First-principles data

With r2SCAN, we obtain for CrMnGaC in P-6m2 an energy above the convex hull of 7 meV atom⁻¹, a cohesive energy (E_coh) of 4.42 eV atom⁻¹, a density of states at the Fermi level of 0.43 per eV per atom, a bare electronic specific heat coefficient γ of 4.08 mJ/(mol K²) and a mass density of 6.70 g/cc.
Calculations on LaMg3Ag4 in R-3m with r2SCAN yield an energy above the convex hull of 53 meV atom⁻¹, a cohesive energy (E_coh) of 2.77 eV atom⁻¹, a density of states at the Fermi level of 0.62 per eV per atom, a bare electronic specific heat coefficient γ of 11.68 mJ/(mol K²) and a mass density of 6.24 g/cc.
With r2SCAN, we obtain for Co3Ge4 in Pnma an energy above the convex hull of 88 meV atom⁻¹, a cohesive energy (E_coh) of 4.24 eV atom⁻¹, a density of states at the Fermi level of 0.18 per eV per atom, a bare electronic specific heat coefficient γ of 3.01 mJ/(mol K²) and a mass density of 8.21 g/cc.
With r2SCAN, we obtain for Sc2MnCuC in P4/mmm an energy above the convex hull of 36 meV atom⁻¹, a cohesive energy (E_coh) of 4.93 eV atom⁻¹, a density of states at the Fermi level of 0.40 per eV per atom, a bare electronic specific heat coefficient γ of 4.70 mJ/(mol K²) and a mass density of 4.71 g/cc.
Calculations on Ti4Nb3 in P21/m with r2SCAN yield an energy above the convex hull of 53 meV atom⁻¹, a cohesive energy (E_coh) of 5.38 eV atom⁻¹, a density of states at the Fermi level of 1.26 per eV per atom, a bare electronic specific heat coefficient γ of 20.79 mJ/(mol K²) and a mass density of 6.32 g/cc.
With r2SCAN, we obtain for FePd6Al in Cmmm an energy above the convex hull of 25 meV atom⁻¹, a cohesive energy (E_coh) of 4.49 eV atom⁻¹, a density of states at the Fermi level of 0.46 per eV per atom, a bare electronic specific heat coefficient γ of 8.64 mJ/(mol K²) and a mass density of 10.31 g/cc.
Calculations on SrFe2In9 in P6/mmm with r2SCAN yield an energy above the convex hull of 95 meV atom⁻¹, a cohesive energy (E_coh) of 2.80 eV atom⁻¹, a density of states at the Fermi level of 0.32 per eV per atom, a bare electronic specific heat coefficient γ of 9.0 mJ/(mol K²) and a mass density of 7.11 g/cc.
Calculations on ScIr3Ge7 in R-3c with r2SCAN yield an energy above the convex hull of 50 meV atom⁻¹, a cohesive energy (E_coh) of 5.18 eV atom⁻¹, a density of states at the Fermi level of 0.08 per eV per atom, a bare electronic specific heat coefficient γ of 2.1 mJ/(mol K²), a mass density of 10.35 g/cc and a DFT+SOC formation energy of -0.388 eV atom⁻¹.
Calculations on Pt5AuSi in P4/mmm with r2SCAN yield an energy above the convex hull of 41 meV atom⁻¹, a cohesive energy (E_coh) of 5.52 eV atom⁻¹, a density of states at the Fermi level of 0.66 per eV per atom, a bare electronic specific heat coefficient γ of 10.92 mJ/(mol K²), a mass density of 18.14 g/cc and a DFT+SOC formation energy of -0.285 eV atom⁻¹.
Calculations on MnPd5Zn2 in I4/mmm with r2SCAN yield an energy above the convex hull of 1 meV atom⁻¹, a cohesive energy (E_coh) of 3.84 eV atom⁻¹, a density of states at the Fermi level of 0.20 per eV per atom, a bare electronic specific heat coefficient γ of 3.84 mJ/(mol K²) and a mass density of 10.33 g/cc.
Calculations on V2GaN in R3m with r2SCAN yield an energy above the convex hull of 21 meV atom⁻¹, a cohesive energy (E_coh) of 5.09 eV atom⁻¹, a density of states at the Fermi level of 0.62 per eV per atom, a bare electronic specific heat coefficient γ of 5.84 mJ/(mol K²) and a mass density of 6.70 g/cc.
With r2SCAN, we obtain for Pd2Pt4Sb in P1 an energy above the convex hull of 59 meV atom⁻¹, a cohesive energy (E_coh) of 4.94 eV atom⁻¹, a density of states at the Fermi level of 0.80 per eV per atom, a bare electronic specific heat coefficient γ of 13.23 mJ/(mol K²), a mass density of 16.66 g/cc and a DFT+SOC formation energy of -0.137 eV atom⁻¹.
With r2SCAN, we obtain for SrIn4Ga in Cmcm an energy above the convex hull of 78 meV atom⁻¹, a cohesive energy (E_coh) of 2.65 eV atom⁻¹, a density of states at the Fermi level of 0.42 per eV per atom, a bare electronic specific heat coefficient γ of 5.94 mJ/(mol K²) and a mass density of 6.38 g/cc.
With r2SCAN, we obtain for Pd3Bi2Te2 in C2/m an energy above the convex hull of 35 meV atom⁻¹, a cohesive energy (E_coh) of 3.37 eV atom⁻¹, a density of states at the Fermi level of 0.27 per eV per atom, a bare electronic specific heat coefficient γ of 4.48 mJ/(mol K²), a mass density of 9.77 g/cc and a DFT+SOC formation energy of -0.279 eV atom⁻¹.
Calculations on La4Al in C2/m with r2SCAN yield an energy above the convex hull of 46 meV atom⁻¹, a cohesive energy (E_coh) of 4.02 eV atom⁻¹, a density of states at the Fermi level of 0.86 per eV per atom, a bare electronic specific heat coefficient γ of 10.10 mJ/(mol K²) and a mass density of 5.87 g/cc.
With r2SCAN, we obtain for Ti2MnRh in Fm-3m an energy above the convex hull of 52 meV atom⁻¹, a cohesive energy (E_coh) of 5.04 eV atom⁻¹, a density of states at the Fermi level of 0.24 per eV per atom, a bare electronic specific heat coefficient γ of 2.24 mJ/(mol K²) and a mass density of 7.62 g/cc.
With r2SCAN+rVV10, we obtain for Sb3O2S3 in I4/mmm an energy above the convex hull of 110 meV atom⁻¹, a cohesive energy (E_coh) of 3.59 eV atom⁻¹, a density of states at the Fermi level of 0.014 per eV per atom, a bare electronic specific heat coefficient γ of 0.24 mJ/(mol K²), a mass density of 5.42 g/cc and a DFT+SOC formation energy of -0.665 eV atom⁻¹.
Calculations on FeCo2 in I4/mmm with r2SCAN yield an energy above the convex hull of 147 meV atom⁻¹, a cohesive energy (E_coh) of 4.71 eV atom⁻¹, a density of states at the Fermi level of 0.68 per eV per atom, a bare electronic specific heat coefficient γ of 4.80 mJ/(mol K²) and a mass density of 8.65 g/cc.
Calculations on Sc2CuZn in P4/mmm with r2SCAN yield an energy above the convex hull of 10 meV atom⁻¹, a cohesive energy (E_coh) of 3.68 eV atom⁻¹, a density of states at the Fermi level of 0.65 per eV per atom, a bare electronic specific heat coefficient γ of 6.12 mJ/(mol K²) and a mass density of 5.13 g/cc.
Calculations on Y3NiGa2 in Pnma with r2SCAN yield an energy above the convex hull of 23 meV atom⁻¹, a cohesive energy (E_coh) of 4.39 eV atom⁻¹, a density of states at the Fermi level of 0.78 per eV per atom, a bare electronic specific heat coefficient γ of 11.04 mJ/(mol K²) and a mass density of 5.63 g/cc.
Calculations on ZrVGa2 in Pnma with r2SCAN yield an energy above the convex hull of 89 meV atom⁻¹, a cohesive energy (E_coh) of 4.46 eV atom⁻¹, a density of states at the Fermi level of 0.55 per eV per atom, a bare electronic specific heat coefficient γ of 5.16 mJ/(mol K²) and a mass density of 6.95 g/cc.
Calculations on WOI2Br2 in C2/m with r2SCAN+rVV10 yield an energy above the convex hull of 1 meV atom⁻¹, a cohesive energy (E_coh) of 3.67 eV atom⁻¹, a density of states at the Fermi level of 0.05 per eV per atom, a bare electronic specific heat coefficient γ of 0.66 mJ/(mol K²), a mass density of 6.00 g/cc and a DFT+SOC formation energy of -0.814 eV atom⁻¹.
Calculations on La2IrPt3Ga4 in P-4m2 with r2SCAN yield an energy above the convex hull of 0.0 meV atom⁻¹, a cohesive energy (E_coh) of 5.37 eV atom⁻¹, a density of states at the Fermi level of 0.65 per eV per atom, a bare electronic specific heat coefficient γ of 15.3 mJ/(mol K²), a mass density of 11.5 g/cc and a DFT+SOC formation energy of -1.016 eV atom⁻¹.
With r2SCAN, we obtain for Zr12TaIn3 in P4/mmm an energy above the convex hull of 49 meV atom⁻¹, a cohesive energy (E_coh) of 5.39 eV atom⁻¹, a density of states at the Fermi level of 0.90 per eV per atom, a bare electronic specific heat coefficient γ of 33.9 mJ/(mol K²), a mass density of 7.54 g/cc and a DFT+SOC formation energy of -0.179 eV atom⁻¹.